First-principles data

TiIn12Fe7Cu4O33 (P-6, hexagonal) by r²SCAN+U -> energy lowering from the most stable collinear to a non-collinear spin structure 11.3 meV per magnetic atom, energy lowering due to spin noncollinearity with the structure frozen 12.9 meV per magnetic atom, energy gain of noncoplanar order over the lowest coplanar or collinear state 0.0 meV per magnetic atom, energy gain of the lowest magnetic state found (collinear or noncollinear) over the trial's own order 11.3 meV per magnetic atom, angle between the nearest non-collinear spins 120 °